Calculated properties

DFT-r2SCAN run on La3CuO4N in C2/m finished: unit cell volume = 547.2 Å³, number of atoms in the cell = 36
DFT-r2SCAN run on Ca2RhCu2 in Immm, no. 71 finished: unit cell volume (10 atoms) = 194.9 Å³, volume per atom = 19.49 Å³
DFT-r2SCAN run on BaFe3GaS7 in P1, no. 1 finished: unit cell volume = 271.2 Å³, number of atoms in the cell = 12
r2SCAN+SOC run on ordered Zr0.5Ti0.5MoSi in Pmn21, no. 31 finished: unit cell volume = 192.2 Å³, number of atoms in the cell = 12
r2SCAN+D3(BJ) run on NbSTe in R3m, no. 160 finished: unit cell volume (hexagonal axes, Z = 3) = 209.2 Å³
SevenNet-l3i5 (machine-learned potential) run on Ta2V2NbCr7Mo4 in I-42m, no. 121 finished: unit cell volume (Z = 2) = 457.7 Å³
DFT-PBEsol run on AgSbSe in Pnma, no. 62 finished: unit cell volume = 341.5 Å³, number of formula units Z = 4
r2SCAN+rVV10 run on Mn2Fe6O11 in P1, no. 1 finished: unit cell volume = 198.4 Å³, number of atoms in the cell = 19, volume per atom = 10.44 Å³
DFT-PBEsol run on Ba2ZnN2 in I4/mmm, no. 139 finished: unit cell volume (10 atoms) = 221.6 Å³, volume per atom = 22.16 Å³
DFT-r2SCAN run on ordered Mg0.75Zn0.25O in P3m1, no. 156 finished: unit cell volume = 94.59 Å³, number of atoms in the cell = 8
DFT-PBEsol run on Mg6Y2Zr in P6/mmm, no. 191 finished: unit cell volume = 215.7 Å³, number of formula units Z = 1
DFT-r2SCAN run on Mg4Cd6Se3STe6 in C2 finished: unit cell volume = 1263 Å³, number of atoms in the cell = 40